First-principles data

BaCaPd2O5 (space group P21) was studied in PET-MAD, harmonic, at constant volume, on a structure that the potential relaxed and DFT didn't, where its lattice specific heat Cv at 298 K (harmonic phonons, ML potential) equals 182.7 J/(mol K).
Within r2SCAN+rVV10, amorphous Si64Na27P9 oxide (remark: a learned potential made the glass) is found to have a S_vib(300 K) of 2.00 k_B per atom and a zero-point energy of 95.6 meV atom⁻¹.